Calculated properties

With a calculation of effective masses (r2SCAN on HSE06+D3's structure, without spin-orbit coupling), we obtain for monoclinic zinc indium selenide (space group P2₁/m, No. 11) a mean hole effective mass m_h* of 0.88 m0, a conduction-band density of states effective mass of 0.13 m0, a minimum directional electron effective mass of 0.13 m0, an effective electron mass m_n* in the direction of largest mass of 0.14 m0, a splitting between the lowest and next conduction bands at the conduction band minimum of 0.60 eV and a m*_DOS,h of 2.71 m0.
Calculations on monoclinic Cs₂N₂Nb₂O₃ (space group C2/m, No. 12) with DFT-r2SCAN yield a magnetic moment of 0.00 μB/atom.